Simulation summary

We ran DFT-r2SCAN on HfZrRh in No. 63 and found that its cell volume is 226.9 Å³, its number of atoms in the cell is 12 and its volume per atom is 18.91 Å³.